First-principles data

Calculations on CsCmS4 (P4/nbm, tetragonal) with r2SCAN+rVV10 yield an E_above_hull of 9 meV/atom, an energy of cohesion of 4.28 eV/atom, a density of 5.42 g cm⁻³, a M_tot of 0.00 μB per formula unit and a spin-orbit-corrected formation energy per atom of -1.399 eV/atom.
Calculations on GaInZrSc (P4mm, tetragonal) with r²SCAN yield a volume scaling exponent of the magnetic moment of 1.69 and a modulus of hydrostatic compression of 89.1 GPa.
With SCAN, we obtain for NiZrSi (P4/nmm, tetragonal) a V/N of 15.0 Å³ per atom.
With r2SCAN+rVV10, we obtain for P63/mmc Nd(0001) on Pnma YCuS2(100) (remark: this method failed a lab check: work of separation) a work of separation of 1.33 J/m².
Calculations on Al3Re2W2 (I4/mmm, tetragonal) with r²SCAN yield a V/N of 14.7 Å³ per atom.
Calculations on Ac2Mn2As2O3 (I4/mmm) with r²SCAN yield an average manganese spin moment with its induced spin polarisation included of 3.99 Bohr magnetons.
With r²SCAN, we obtain for InCuRhHf (F-43m, cubic) an ωp of 4.49 eV, a square root of the mean-square Fermi velocity of 4.84 ×10⁵ m/s and a λ × ρ0 of 12.0 ×10⁻¹⁶ Ω m².
Calculations on SnU (R-3m, rhombohedral) (uniaxial strain ε = +0.8% along [0001]) with MACE-MPA-0 (machine-learned potential) yield a V/N of 24.0 Å³ per atom.
Calculations on Rh3NdB2 (P6/mmm, hexagonal) with r²SCAN yield a superconducting gap variation across the Fermi surface (r2SCAN, SOC-corrected where applicable) of 90 %, an intrinsic London penetration depth from r²SCAN, with any correction for spin-orbit coupling of 52 nm, a clean-limit coherence length (r2SCAN, with any SOC correction) of 113 nm, a λ⟨ω²⟩ of 428 meV² and a logarithmic average phonon frequency ω_log in r2SCAN, including any spin-orbit correction of 14.4 meV.
Calculations on Ba4AuSn (C2/c) with r²SCAN yield an on-site magnetic moment m_Au of 0.07 Bohr magnetons.
Calculations on Ga7Ni2Sc3 (Cmmm, orthorhombic) with r²SCAN yield an electron occupation of the 3d subshell per scandium atom of 1.8, a centre of gravity of the occupied Sc 3d states with respect to the Fermi energy of -1.86 eV, an electron occupation of the 3d subshell per nickel atom of 8.9, a centre of gravity of the occupied Ni 3d states with respect to the Fermi energy of -2.26 eV, an electron occupation of the 4s subshell per gallium atom of 1.1 and a centre of gravity of the occupied Ga 4s states with respect to the Fermi energy of -6.66 eV.
With r²SCAN, we obtain for Al5Ru6Zr (Immm, orthorhombic) an elastic stiffness C44 of 111 GPa, an elastic stiffness C55 of 91.2 GPa and an elastic stiffness C66 of 108 GPa.
With r2SCAN+rVV10, we obtain for C10H10Cl2HgN6O2 (P-1) an elastic stiffness C24 of -1.3 GPa, an elastic stiffness C25 of 0.1 GPa, an elastic stiffness C26 of -6.4 GPa, an elastic stiffness C34 of 3.3 GPa, an elastic stiffness C35 of 1.9 GPa and an elastic stiffness C36 of -7.7 GPa.
Calculations on SnHg3O2F6 (R-3m, rhombohedral) with B3LYP yield a total (electronic + ionic) dielectric constant of 8.7.
With r2SCAN+rVV10 with HSE06 band edges, we obtain for a tetragonal InGaAs2(100) [zincblende (110)]/tetragonal RuIn3(101) junction a valence band discontinuity ΔEv (positive if higher in InGaAs2) of 0.0487 eV and a conduction band discontinuity ΔEc (positive if higher in InGaAs2) of 0.0485 eV.
Calculations on SmNaCs2F6 (Fm-3m, cubic) with HSE (remark: 4f levels left out) yield a calculated smallest direct gap of 9.11 eV.
With RPA+ on r2SCAN's orbitals, we obtain for Zn migration by the vacancy mechanism in Ga2O3 (β-phase, on Ga's site, paired with a vacancy of Ga, charge -4) (remark: The guest and the vacancy have formal charges of one sign, so they may repel, and be kept together only by the definition; this method missed its lab check) an Em along [0 0 1] of 2.12 eV.
With HSE, we obtain for BiInCs2Br6 (Fm-3m, cubic) (under biaxial strain of +2% in the (001) plane) an electron band mass of 0.22 m0.
With GGA-PBEsol, we obtain for PbW3 (Pm-3n, cubic) (biaxially strained by +1.5% in the (111) plane, cell otherwise fixed) an electronic DOS in a window of about ±0.2 eV centered on the Fermi energy of 0.595 states/eV per atom, a strain energy Es of 12.00 meV/atom and an average in-plane stress (tensile positive) of 7.383 GPa.
With r²SCAN, we obtain for SrBiRuO6 (P-31c) a band gap pressure coefficient of -0.5 meV/GPa, a calculated volumetric deformation potential of the energy gap of 0.04 eV, a calculated direct-gap volume deformation potential aV of -0.46 eV, a volume scaling exponent of the magnetic moment of 0.04 and a modulus of hydrostatic compression of 81.3 GPa.
Calculations on LaIBrF (R3m, rhombohedral) with r2SCAN+rVV10 yield a V/N of 29.0 Å³ per atom.
With r²SCAN, we obtain for AlAuNd (Pnma, orthorhombic) a real relative permittivity (n² − k²) at 633 nm of -3.5 and an imaginary part of the dielectric constant at a wavelength of 633 nm of 18.
Calculations on a tetragonal CdSiAs2(110)/tetragonal AgGaSe2(110) junction, lattice match 3 with HSE (remark: this method missed its lab check) yield a valence band discontinuity ΔEv (positive if higher in CdSiAs2) of 0.48 eV and a conduction band discontinuity ΔEc (positive if higher in CdSiAs2) of 0.54 eV.
With r²SCAN, we obtain for Ga7Fe5Zr (Imm2, orthorhombic) a formation energy of -0.24 eV/atom.